Calculated properties

CaDyCuSe₃ in #63 / r²SCAN / volume of the conventional unit cell (Z = 4) 556.6 Å³ / volume per atom 23.19 Å³
Fe2PdAl3 in P-3m1 / r²SCAN / unit-cell volume (Z = 1) 73.71 Å³
Mo₂Ru in #67 / SevenNet-l3i5 (machine-learned potential) / unit cell volume 184.9 Å³ / number of atoms in the cell 12 / volume per atom 15.41 Å³
LiNbIrAl in F-43m / PET-OMat-S (machine-learned potential) / unit-cell volume 235.3 Å³ / number of atoms in the cell 16 / volume per atom 14.71 Å³
ScAlN₂ in #141 / r²SCAN / unit-cell volume 160.0 Å³ / number of formula units Z 4 / volume per atom 10.00 Å³
thallium thiogallate in #119 / HSE / unit cell volume (8 atoms) 188.2 Å³
Ba₂HfNbO₆ in #225 / r2SCAN+rVV10 / unit-cell volume 561.6 Å³ / number of formula units Z 4
ordered Mg₀.₅Zn₀.₅SiO₃ in #146 / BLYP / cell volume (hexagonal axes) 286.0 Å³ / number of atoms in the cell 30